Calculations on monoclinic SrCu2Te2O6Cl2 (P2_1) (temperature: 600 K) with DFT (r2SCAN) yield a percentage ratio of third-order to harmonic forces under classical thermal sampling of 25, a percent 4-phonon contribution to τ⁻¹ of heat-carrying phonons of 14 and a percentage of lattice thermal conductivity from wave-like tunnelling of 40. Calculations on orthorhombic Zn3Rh6NbHf2 (Immm) with DFT (PBEsol) yield a theoretical bandgap energy of 0.00 eV. With B3PW91, we obtain for trigonal Al3NP2 (P3m1) (10 GPa) a theoretical direct band gap of 1.476 eV. Calculations on trigonal Cu2MoTi3 (P-3m1) with revTPSS (remark: doubtful: it includes the strain energy of another functional's geometry) yield a formation energy per atom of -0.07 eV/atom. With revTPSS, we obtain for monoclinic Cu2B2STe2Se (C2) a theoretical direct band gap of 0.865 eV. Calculations on CsLi6IrO6 (R-3m) with DFT (r2SCAN) yield a distance to the convex hull of 30 meV/atom, a crystal binding energy relative to isolated atoms of 4.17 eV/atom, a ρ of 5.31 g/cm³ and a formation energy with SOC of -1.727 eV/atom. Calculations on tetragonal Zn4Pt3MgCa2 (P-4m2) with DFT (r2SCAN) yield a number of electrons in occupied 5d states per Pt atom of 9.5, an occupied Pt 5d band center relative to the Fermi level of -3.19 eV, a number of electrons in occupied 3d states per Zn atom of 10 and an occupied Zn 3d band center relative to the Fermi level of -7.38 eV. Calculations on cubic RbCs2PF6 (Fm-3m) (in the Cs2RbAsF6 lattice) with SCAN yield a theoretical direct band gap of 4.244 eV. Calculations on tetragonal Cd3Mg2Se5 (I-4m2) with GW (G₀W₀@r2SCAN) yield a theoretical bandgap energy of 2.69 eV. Calculations on rocksalt silver monobromide (Fm-3m) with BEEF-vdW yield an a-axis length of 5.941 Å. In the lab, it shows a = 5.77 Å (sodium chloride structure, 298 K). With HSEsol, we obtain for trigonal Fe7Mn2 (P-31m) (remark: not the ground state; doubtful: the cells may be in different spin or electronic states, so their differences needn't come from the stated change) a volume of 9.6 Å^3/atom. Calculations on trigonal ZnCu4Pd7 (P-3m1) with DFT (r2SCAN) yield a density of electronic states at ε_F of 0.38 per eV per atom. Calculations on orthorhombic boron nitride (Amm2) with DFT (r2SCAN) yield an α_V/3 at room temperature (r2SCAN, full QHA) of 0.6 ppm/K and a percentage of the positive CTE contribution offset by negative-Grüneisen modes at room temperature (r2SCAN) of 47 %. In the lab, BN (α (hexagonal), P63/mmc) shows a linear thermal expansion coefficient of 2.7 10⁻⁶/K (ceramic). With DFT (PBEsol), we obtain for the Be(Mn) defect (next to 8 Mn) in cubic trimanganese silicide (Fm-3m) (substitution level 1/24) (remark: doubtful: the cells may be in different spin or electronic states, so their differences needn't come from the stated change) a DOS within ~0.4 eV of E_F of 1.009 states/eV per atom, a spin polarisation near the Fermi level of 20.90 %, a total magnetic moment per cell of 20.09 Bohr magnetons and a highest spin magnetic moment among all atomic sites of 2.030 Bohr magnetons. With DFT (r2SCAN), we obtain for tetragonal AlRb2HF4 (P4/mmm) an average Bader volume per Rb atom of 24.5 Å^3, an average Bader volume per Al atom of 3.4 Å^3, an average Bader volume per H atom of 9.8 Å^3 and an average Bader volume per F atom of 15.7 Å^3. Calculations on Hf2ZrAu6 (C2/m) with DFT (r2SCAN) yield an average Bader charge of Hf of 1.87 e, an average Bader charge of Zr of 1.83 e and an average Bader charge of Au of -0.93 e. With HLE17, we obtain for Ge2N2O (Cmc21) (+1.6% biaxial strain in the (001) plane, other dimensions held) a theoretical bandgap energy of 2.93 eV. With SevenNet-0 (machine-learned potential), we obtain for orthorhombic Al3CuNi2 (Cmmm) a volume of 12.5 Å^3/atom. With MACE-MPA-0+D3(BJ) (machine-learned potential), we obtain for trigonal ZnH2CdO2Cl2 (P3m1) an incompressibility of 41 GPa. Calculations on monoclinic diantimony tritelluride (C2/m) with HSE06+SOC yield a relaxation-time-normalized electrical conductivity of the undoped crystal along its most conductive axis at room temperature of 0.0019 ×10¹⁸ per Ω m s, a relaxation-time-normalized electrical conductivity of the undoped crystal along its most conductive axis at 600 K of 0.22 ×10¹⁸ per Ω m s, a relaxation-time-normalized electrical conductivity of the undoped crystal along its most conductive axis at 900 K of 1.4 ×10¹⁸ per Ω m s, a second-highest principal conductivity over scattering time at room temperature without doping of 0.0013 ×10¹⁸ per Ω m s, a second-highest principal conductivity over scattering time at 600 K without doping of 0.16 ×10¹⁸ per Ω m s and a second-highest principal conductivity over scattering time at 900 K without doping of 0.98 ×10¹⁸ per Ω m s. Calculations on monoclinic La6As3Se2S (C2/m) with r2SCAN+rVV10 yield an average Bader charge of La of 1.62 e, an average Bader charge of As of -1.78 e, an average Bader charge of Se of -1.44 e and an average Bader charge of S of -1.51 e. With DFT (r2SCAN), we obtain for NbVCu2Ge4 (P4mm) a Cu–Ge nearest-neighbor distance of 2.45 Å, a Ge–Ge nearest-neighbor distance of 2.57 Å, a V–Ge nearest-neighbor distance of 2.65 Å and a Nb–Ge nearest-neighbor distance of 2.70 Å. Calculations on Hf3IrAl3Ge2 (P-62m) with DFT (r2SCAN) yield a density of electronic states at ε_F of 0.57 per eV per atom. With DFT (r2SCAN), we obtain for Si0.48Y0.44Ta0.08O1.108N0.475 glass (remark: a learned potential made the glass) a theoretical E_gap (incl. tail states) of 3.310 eV. With DFT (r2SCAN), we obtain for tetragonal PtPd4CrP (P4/mmm) (remark: metallic, and in good metals electrons carry most of the heat) a Pugh's ratio B/G of 2.74, a longitudinal elastic wave velocity (v_l) of 4.95 km s⁻¹, a S-wave velocity V_S of 2.45 km s⁻¹, an average sound velocity of 2.75 km s⁻¹, a Debye temperature of 333 K and a minimum lattice thermal conductivity κ_min of 0.91 W m⁻¹ K⁻¹. With hybrid DFT (HSE06), we obtain for orthorhombic SrV2O10P2 (Fdd2) a theoretical bandgap energy of 3.23 eV. With DFT (r2SCAN), we obtain for monoclinic calcium tetrafluoroborate (C2/m) an average Bader charge of Ca of 1.76 e, an average Bader charge of B of 2.53 e and an average Bader charge of F of -0.85 e. Calculations on monoclinic lutetium sesquitelluride (C2/m) (element: Te) with r2SCAN+D4 yield a surface tellurium vacancy formation energy of 3.62 eV. Calculations on α-V3S with DFT (r2SCAN) yield a plasma frequency of 1.93 eV, a r.m.s. Fermi speed of 1.52 ×10⁵ m/s, a λ × ρ_0 of 21.6 ×10⁻¹⁶ Ω m², a min. plasma freq. of 1.68 eV, a maximum plasma energy ħω_p of 2.35 eV and a ρλ along the most favorable axis of 15.5 ×10⁻¹⁶ Ω m². Calculations on monoclinic Zn2La3Ge4 (C2/m) with DFT (r2SCAN) yield an average imaginary part of the interband relative permittivity (800–2500 nm) of 31. With DFT (r2SCAN), we obtain for trigonal WPdSrO6 (P312) a rate of change of the band gap with pressure of 8.6 meV/GPa, a theoretical band-gap deformation potential dE_g/d ln V of -0.81 eV, a theoretical volume deformation potential of the minimum direct band gap of -1.20 eV and a bulk modulus B of 93.7 GPa. Calculations on tetragonal Bi3Ca7N2 (I4/mmm) with r2SCAN+rVV10 yield an interband imaginary permittivity ε″ at 3 eV of 6.9 and an interband imaginary permittivity ε″ at 5 eV of 9.9.